Simulation summary

TiTaWAl (space group Imm2) / r²SCAN / volume of the conventional unit cell (8 atoms): 130.8 Å³
NaCdP (space group P6₃/mmc) / r²SCAN / volume of the conventional unit cell (6 atoms): 134.6 Å³